First-principles data

Crystal & Symmetry & Theory & Result \\
\hline
Ti$_2$TaCo$_3$ & P4/mmm, tetragonal & DFT-r2SCAN & absorption of a small sphere in water (400 to 700 nm) 8.4 μm²/μm³; absorption of a small sphere in water (700 to 1350 nm) 5.8 μm²/μm³ \\
NiPdTe4 & P2/m & r²SCAN+rVV10 & states at the Fermi level per eV per atom of its element (Ni 3d) 0.56; states at the Fermi level per eV per atom of its element (Pd 4d) 0.29; states at the Fermi level per eV per atom of its element (Te 5s) 0.030; states at the Fermi level per eV per atom of its element (Te 5p) 0.44 \\